According to DFT-r2SCAN, orthorhombic Y₃BiO₇ (Cmcm, orthorhombic) has a conduction-band effective mass of 0.73 m_e.

At the r2SCAN+rVV10 level, Cs2FeCrS4 (Fddd) shows a conduction-band effective mass of 2.70 m_e.